cubic niobium(IV) carbide by r²SCAN => unit cell volume (Z = 4) 90.08 Å³
AgNiSn2 (P-3m1, #164) by GGA-PBE => cell volume (4 atoms) 81.81 Å³
2H-BaNiO3 (P63/mmc) by HSE => volume of the conventional unit cell 131.8 Å³, number of formula units Z 2
Ti3O2N2 (Cmmm, #65) by r²SCAN => unit cell volume 144.6 Å³, number of formula units Z 2
Sc2Au3In (P-3m1, #164) by PET-OMat-S (machine-learned potential) => cell volume V (Z = 2) 237.2 Å³
Np2Se5 (P42/nmc, #137) by MACE-MPA-0 (machine-learned potential) => volume of the unit cell 325.3 Å³, number of formula units Z 2
As2GeO5 (Cmc21, #36) by GGA-PBEsol (remark: doubtful: two programs disagree under PBEsol) => volume of the unit cell 452.4 Å³, number of atoms in the cell 32
Zr3CN2 (P-3m1, #164) by r²SCAN => volume of the conventional unit cell 74.49 Å³, number of formula units Z 1
Ba2NbO4 (I4/mmm) by GGA-PBEsol => volume of the conventional unit cell 221.5 Å³, number of atoms in the cell 14
Ni13FeO14 (P-1) by r2SCAN+U => volume of the conventional unit cell 258.2 Å³, number of formula units Z 1
IrRhAg2 (P3m1) by r²SCAN => volume of the unit cell 61.84 Å³, number of formula units Z 1
CsSb2F7 (C2/c) by r²SCAN => volume of the conventional unit cell 732.4 Å³, number of atoms in the cell 40